Task: estimate the PET-OMAD-S (machine-learned potential) result for Cu4P3Se4 (space group P-1).
Answer: lowest q = 0 optical phonon frequency ν_opt (minus sign if imaginary) 41.58 cm-1

Task: estimate the r2SCAN meta-GGA result for Cr2AlB (space group P63/mmc) (+1.6% uniaxial strain along [11-20]).
Answer: lowest q = 0 optical phonon frequency ν_opt (minus sign if imaginary) 119.4 cm-1

Task: estimate the r2SCAN meta-GGA result for In2B3As3Sb2 (space group Imm2) (at 16 GPa) (remark: doubtful: the k-mesh, or the interpolation on it, may be too coarse).
Answer: lowest q = 0 optical phonon frequency ν_opt (minus sign if imaginary) -70.06 cm-1

Q: What does PET-MAD-S 1.6+D3(BJ) (machine-learned potential) give for Rb4SSe (space group P4/mmm) (+0.5% biaxial strain in the (001) plane)?
A: The lowest q = 0 optical phonon frequency ν_opt (minus sign if imaginary) is 53.15 cm-1.